Calculated properties

Task: estimate the r2SCAN+rVV10 result for glassy In₁₄Ge₁₁Te₇₅ (remark: a learned potential made the glass).
Answer: vibrational contribution to the entropy at 300 K 5.92 k_B per atom and zero-point energy 18.3 meV/atom

Task: estimate the r2SCAN+rVV10 result for amorphous Y38Zn36Si26 oxide (remark: a learned potential made the glass).
Answer: vibrational contribution to the entropy at 300 K 2.39 k_B per atom and zero-point energy 72.6 meV/atom

Q: What does r2SCAN+rVV10 give for glassy Si₆₅C₁₇N₁₈ (density 2.502 g/cm³) (remark: a learned potential made the glass)?
A: The vibrational contribution to the entropy at 300 K is 1.72 k_B per atom and the zero-point energy is 85.3 meV/atom.

Task: estimate the r2SCAN+rVV10 result for glassy 50Nb₂O₅·27La₂O₃·23Al₂O₃ (remark: a learned potential made the glass).
Answer: vibrational contribution to the entropy at 300 K 2.38 k_B per atom and zero-point energy 71.0 meV/atom

Q: What does r2SCAN+rVV10 give for amorphous Sb22Te40Se38 (remark: a learned potential made the glass)?
A: The vibrational contribution to the entropy at 300 K is 5.80 k_B per atom and the zero-point energy is 19.2 meV/atom.

Q: What does r2SCAN+rVV10 give for glassy (In₂O₃)₀.₅₂(Ga₂O₃)₀.₄₈ (remark: a learned potential made the glass)?
A: The vibrational contribution to the entropy at 300 K is 2.51 k_B per atom and the zero-point energy is 65.2 meV/atom.

Q: What does r2SCAN+rVV10 give for glassy Ge₃₃Se₃₀S₃₇ (remark: a learned potential made the glass)?
A: The vibrational contribution to the entropy at 300 K is 4.13 k_B per atom and the zero-point energy is 36.8 meV/atom.

Q: What does r2SCAN+rVV10 give for glassy 76.1HfO₂·8.7Ta₂O₅·15.2SiO₂ (remark: a learned potential made the glass)?
A: The vibrational contribution to the entropy at 300 K is 2.30 k_B per atom and the zero-point energy is 73.8 meV/atom.

Q: What does r2SCAN+rVV10 give for glassy 59.2TiO₂·23.2Bi₂O₃·17.6Nb₂O₅ (remark: a learned potential made the glass)?
A: The vibrational contribution to the entropy at 300 K is 2.56 k_B per atom and the zero-point energy is 66.4 meV/atom.

Task: estimate the r2SCAN+rVV10 result for glassy Al₀.₆₅Ca₀.₁₉B₀.₁₆O₀.₇₃₂N₀.₄₄₉ (remark: a learned potential made the glass).
Answer: vibrational contribution to the entropy at 300 K 1.67 k_B per atom and zero-point energy 93.8 meV/atom

Q: What does r2SCAN+rVV10 give for glassy Ge₂₁Sb₂₉S₅₀ (remark: a learned potential made the glass)?
A: The vibrational contribution to the entropy at 300 K is 4.34 k_B per atom and the zero-point energy is 33.4 meV/atom.

Task: estimate the r2SCAN+rVV10 result for glassy 39.9La₂O₃·60.1TiO₂ (remark: a learned potential made the glass).
Answer: vibrational contribution to the entropy at 300 K 2.66 k_B per atom and zero-point energy 61.8 meV/atom

Task: estimate the r2SCAN+rVV10 result for glassy 44.6Al₂O₃·20.7K₂O·26.4SiO₂·8.3SrO (remark: a learned potential made the glass).
Answer: vibrational contribution to the entropy at 300 K 2.20 k_B per atom and zero-point energy 83.0 meV/atom

Q: What does r2SCAN+rVV10 give for amorphous Zr76Al24 oxide (remark: a learned potential made the glass)?
A: The vibrational contribution to the entropy at 300 K is 2.10 k_B per atom and the zero-point energy is 73.0 meV/atom.

Task: estimate the r2SCAN+rVV10 result for amorphous Ga39In39Zn22 oxide (remark: a learned potential made the glass).
Answer: vibrational contribution to the entropy at 300 K 2.60 k_B per atom and zero-point energy 63.8 meV/atom

Task: estimate the r2SCAN+rVV10 result for glassy (ZnO)₀.₈₀₂(Ga₂O₃)₀.₁₅₆(In₂O₃)₀.₀₄₂ (remark: a learned potential made the glass).
Answer: vibrational contribution to the entropy at 300 K 2.73 k_B per atom and zero-point energy 61.3 meV/atom

Q: What does r2SCAN+rVV10 give for glassy (In₂O₃)₀.₈₃₅(WO₃)₀.₁₆₅ (remark: a learned potential made the glass)?
A: The vibrational contribution to the entropy at 300 K is 2.71 k_B per atom and the zero-point energy is 61.7 meV/atom.

Task: estimate the r2SCAN+rVV10 result for glassy 30.7Al₂O₃·45.8SiO₂·14.4TiO₂·9.2BaO (remark: a learned potential made the glass).
Answer: vibrational contribution to the entropy at 300 K 1.84 k_B per atom and zero-point energy 91.9 meV/atom

Q: What does r2SCAN give for melt-quenched amorphous Co₉₁Ta₅Zr₄ (remark: a learned potential made the glass; some cells are partly ordered)?
A: The vibrational contribution to the entropy at 300 K is 3.73 k_B per atom and the zero-point energy is 34.9 meV/atom.

Q: What does r2SCAN+rVV10 give for amorphous Ge30Te43Se27 (remark: a learned potential made the glass)?
A: The vibrational contribution to the entropy at 300 K is 5.35 k_B per atom and the zero-point energy is 23.3 meV/atom.

Task: estimate the r2SCAN+rVV10 result for glassy Ca₀.₄Si₀.₃₈Al₀.₂₂O₀.₈₅₇N₀.₄₂₂ (remark: a learned potential made the glass).
Answer: vibrational contribution to the entropy at 300 K 1.89 k_B per atom and zero-point energy 86.7 meV/atom

Task: estimate the r2SCAN+rVV10 result for glassy (SnO₂)₀.₆₄(ZnO)₀.₃₆ (remark: a learned potential made the glass).
Answer: vibrational contribution to the entropy at 300 K 2.49 k_B per atom and zero-point energy 65.6 meV/atom

Task: estimate the r2SCAN+rVV10 result for glassy Si₁₇Se₈₃ (remark: a learned potential made the glass).
Answer: vibrational contribution to the entropy at 300 K 4.77 k_B per atom and zero-point energy 32.2 meV/atom

Q: What does r2SCAN+rVV10 give for glassy Sb₁₆Te₈₄ (remark: a learned potential made the glass)?
A: The vibrational contribution to the entropy at 300 K is 6.24 k_B per atom and the zero-point energy is 15.9 meV/atom.

Task: estimate the r2SCAN+rVV10 result for glassy Ge₁₃As₁₅Se₇₂ (remark: a learned potential made the glass).
Answer: vibrational contribution to the entropy at 300 K 5.00 k_B per atom and zero-point energy 27.0 meV/atom

Task: estimate the r2SCAN+rVV10 result for glassy Hf₀.₇La₀.₃O₀.₇₄N₀.₇₄ (remark: a learned potential made the glass).
Answer: vibrational contribution to the entropy at 300 K 2.75 k_B per atom and zero-point energy 61.7 meV/atom

Task: estimate the r2SCAN+rVV10 result for glassy Hf₀.₇₄Y₀.₁₅Si₀.₁₁O₁.₄N₀.₃₅ (remark: a learned potential made the glass).
Answer: vibrational contribution to the entropy at 300 K 2.41 k_B per atom and zero-point energy 70.6 meV/atom

Q: What does r2SCAN give for amorphous Mg70Cu30 (remark: a learned potential made the glass)?
A: The vibrational contribution to the entropy at 300 K is 3.90 k_B per atom and the zero-point energy is 33.6 meV/atom.

Q: What does r2SCAN+rVV10 give for amorphous Ti57Te43 oxide (remark: a learned potential made the glass)?
A: The vibrational contribution to the entropy at 300 K is 2.41 k_B per atom and the zero-point energy is 69.2 meV/atom.

Task: estimate the r2SCAN+rVV10 result for glassy 20.5Al₂O₃·37.3GeO₂·36.1SiO₂·6SrO (remark: a learned potential made the glass).
Answer: vibrational contribution to the entropy at 300 K 1.94 k_B per atom and zero-point energy 89.8 meV/atom

Task: estimate the r2SCAN+rVV10 result for glassy 56HfO₂·39ZrO₂·5TiO₂ (remark: a learned potential made the glass).
Answer: vibrational contribution to the entropy at 300 K 2.36 k_B per atom and zero-point energy 68.1 meV/atom

Task: estimate the r2SCAN+rVV10 result for glassy Ge₅Te₇₅Se₂₀ (remark: a learned potential made the glass).
Answer: vibrational contribution to the entropy at 300 K 6.00 k_B per atom and zero-point energy 18.2 meV/atom